Calculated properties

Al3 Ca1 La1 O7 (space group Cmm2, No. 35) | r2SCAN (remark: signs depend on the cell's orientation) | electro-optic tensor element r51: -0.49 pm/V | electro-optic tensor element r42: 0.36 pm/V | electro-optic tensor element r23: 0.18 pm/V | electro-optic tensor element r33: 0.07 pm/V | electro-optic tensor element r13: -0.06 pm/V
Bi1 Co1 Zr1 (space group F-43m, No. 216) | r2SCAN (remark: signs depend on the cell's orientation) | electro-optic tensor element r41: -0.65 pm/V
orthorhombic copper zinc germanium sulfide | r2SCAN (remark: signs depend on the cell's orientation) | electro-optic tensor element r33: -3.90 pm/V | electro-optic tensor element r23: 1.75 pm/V | electro-optic tensor element r42: 1.12 pm/V | electro-optic tensor element r51: 0.43 pm/V | electro-optic tensor element r13: 0.10 pm/V
Ga1 Li3 O5 Si1 (space group Pna2_1, No. 33) | r2SCAN (remark: signs depend on the cell's orientation) | electro-optic tensor element r33: 1.64 pm/V | electro-optic tensor element r42: -0.55 pm/V | electro-optic tensor element r23: -0.36 pm/V | electro-optic tensor element r51: -0.27 pm/V | electro-optic tensor element r13: -0.13 pm/V
BaAu2SiSeS3 (space group P1) | r2SCAN and r2SCAN+rVV10 (remark: signs depend on the cell's orientation) | electro-optic tensor element r12: 0.44 pm/V | electro-optic tensor element r41: 0.31 pm/V | electro-optic tensor element r51: -0.30 pm/V | electro-optic tensor element r42: -0.29 pm/V | electro-optic tensor element r63: 0.25 pm/V | electro-optic tensor element r43: 0.21 pm/V
barium tetragermanate-type BaSi4O9 (space group P321, No. 150) | r2SCAN (remark: signs depend on the cell's orientation) | electro-optic tensor element r11: 0.90 pm/V | electro-optic tensor element r41: -0.07 pm/V